DFT results

According to r2SCAN, BeCd3Se2Te2 (space group Pmm2, orthorhombic) has a unit cell volume (8 atoms) of 229.2 Å³.
At the HSE06 level, VReCoPt (space group P2/m, monoclinic) shows a unit cell volume of 51.74 Å³, a number of formula units Z of 1 and a volume per atom of 12.93 Å³.